First-principles data

[r2SCAN meta-GGA] NiRhAl2 [P4/mmm]: unit-cell volume = 50.10 Å³, number of formula units Z = 1
[r2SCAN+U] Ni2MnGeO6 [R3]: unit-cell volume (hexagonal axes) = 286.8 Å³, number of atoms in the cell = 30
[r2SCAN+rVV10] Sc4SiTe3 [P2/c]: unit-cell volume (Z = 2) = 386.2 Å³, volume per atom = 24.14 Å³
[PET-MAD-S 1.6 (machine-learned potential)] anatase-type zirconium oxide: unit-cell volume = 172.5 Å³, number of atoms in the cell = 12